According to GGA-PBEsol, Hf3Ge2 (space group P4/mbm) has a volume of the unit cell of 183.2 Å³, a number of formula units Z of 2 and a volume per atom of 18.32 Å³.
At the r²SCAN level, SnGePb4 (space group P3m1) shows a unit cell volume of 225.2 Å³ and a number of formula units Z of 1.
According to vdW-DF3-opt2, intermetallic FeGa3 (space group P42/mnm) has a volume of the unit cell (Z = 4) of 253.4 Å³.
At the GGA-PBE level, intermetallic Ni3CuAl (space group P213) shows a unit-cell volume (Z = 4) of 232.8 Å³.
At the r²SCAN level, ordered Zn0.5Cd0.5P2 (space group Pc) shows a volume of the conventional unit cell (12 atoms) of 257.2 Å³ and a volume per atom of 21.44 Å³.
At the HSE level, intermetallic MgScZnNi (space group F-43m) shows a volume of the unit cell (Z = 4) of 260.7 Å³.
At the GGA-PBEsol level, rubidium potassium copper phosphide (Rb2KCu3P2) (space group R-3m) shows a volume of the conventional unit cell (hexagonal axes) of 584.3 Å³ and a number of formula units Z of 3.
According to GGA-PBEsol, HgGa2Se2 (space group C2/m) has a volume of the conventional unit cell (Z = 2) of 262.9 Å³.
At the GGA-PBEsol level, magnesium tin zinc selenide (Mg2SnZnSe4) (space group C2/m) shows a unit-cell volume of 342.5 Å³ and a number of atoms in the cell of 16.
At the r²SCAN level, lithium zinc aluminum oxide (LiZn2AlO4) (space group I-42m) shows a unit-cell volume of 174.9 Å³ and a number of formula units Z of 2.
At the r²SCAN level, lanthanum aluminum oxide (La3AlO6) (space group Cmc21) shows a volume of the conventional unit cell of 622.0 Å³ and a number of formula units Z of 4.
At the GGA-PBEsol level, Li2Ga2S3Te (space group C2) shows a cell volume V of 348.2 Å³ and a number of formula units Z of 2.
According to GGA-PBEsol, intermetallic NbCuNi6 (space group Cmmm) has a volume of the conventional unit cell (Z = 2) of 180.5 Å³.
According to GGA-PBEsol, intermetallic Mo4Cr (space group I4/m) has a cell volume V of 145.8 Å³, a number of formula units Z of 2 and a volume per atom of 14.58 Å³.
According to r²SCAN, magnesium cadmium zinc oxide (MgCdZn2O4) (space group Cmmm) has a unit cell volume of 168.1 Å³ and a number of atoms in the cell of 16.
At the r²SCAN level, intermetallic VW (space group Cmmm) shows a volume of the conventional unit cell of 58.41 Å³, a number of formula units Z of 2 and a volume per atom of 14.60 Å³.